Calculated properties

| Crystal | Space group | Theory | Result |
|---|---|---|---|
| GdRu3B2 | #191 | r²SCAN | unit cell volume (Z = 1) 78.96 Å³ |
| Mg3AlGaSe6 | #160 | rVV10 | unit cell volume (hexagonal axes) 836.0 Å³; number of atoms in the cell 33 |
| Sc3BiO6 | #146 | GGA-PBEsol | volume of the conventional unit cell (hexagonal axes, Z = 3) 375.9 Å³ |
| lead scandium niobate | #12 | MACE-MPA-0 (machine-learned potential) | unit cell volume (Z = 2) 276.0 Å³ |
| Zr12O23 | #1 | r²SCAN | unit cell volume 423.1 Å³; number of formula units Z 1 |
| Mg4TaPd5 | #123 | r²SCAN | unit cell volume (10 atoms) 157.2 Å³ |
| InGaSb2 | #115 | PET-OMat-S (machine-learned potential) | unit cell volume (8 atoms) 265.8 Å³ |
| Ca2Ag2SeTeF2 | P4mm | SevenNet-0 (machine-learned potential) | volume of the unit cell 161.1 Å³; number of formula units Z 1 |
| Na2ZnBr4 | #65 | GGA-PBEsol | unit-cell volume (14 atoms) 389.5 Å³ |
| FeNi5Pt | Imm2 | GGA-PBEsol | cell volume V (14 atoms) 158.0 Å³ |
| SeS3 | P1 | rev-vdW-DF2 | unit cell volume (4 atoms) 100.7 Å³ |
| Ir2GaSn | #187 | GGA-PBEsol | cell volume V (4 atoms) 70.70 Å³; volume per atom 17.68 Å³ |
| sphene (calcium titanium silicate) | #15 | r2SCAN+rVV10 | unit cell volume (32 atoms) 364.5 Å³; volume per atom 11.39 Å³ |
| gamma-CuI | F-43m | GGA-PBEsol | volume of the unit cell 209.9 Å³; number of formula units Z 4 |
| ZrTaC2 | #123 | GGA-PBEsol | unit cell volume (Z = 1) 46.99 Å³; volume per atom 11.75 Å³ |
| Cu2CoIrS4 | #6 | r²SCAN | cell volume (8 atoms) 137.9 Å³; volume per atom 17.24 Å³ |
| Ir2PdNiSi2Ge2 | #6 | GGA-PBEsol | unit-cell volume 115.2 Å³; number of formula units Z 1 |
| FePtNi2 | #22 | PET-OMat-S (machine-learned potential) | unit-cell volume (Z = 4) 196.9 Å³; volume per atom 12.30 Å³ |
| RuPt4 | R-3m | r²SCAN | unit cell volume (hexagonal axes, Z = 6) 448.2 Å³ |
| WHfS4 | P-6m2 | rev-vdW-DF2 | cell volume (Z = 1) 118.6 Å³ |
| Ga4AlNAs4 | I-4m2 | SevenNet-l3i5 (machine-learned potential) | volume of the unit cell 416.0 Å³; number of atoms in the cell 20 |
| monoclinic zirconium dioxide | #14 | GGA-PBEsol | volume of the conventional unit cell (Z = 4) 139.6 Å³ |
| Au2Ge2BiSb | #6 | GGA-PBEsol | conventional cell volume (Z = 1) 133.7 Å³ |
| RbKHgSb | F-43m | r²SCAN | volume of the conventional unit cell 544.7 Å³; number of atoms in the cell 16 |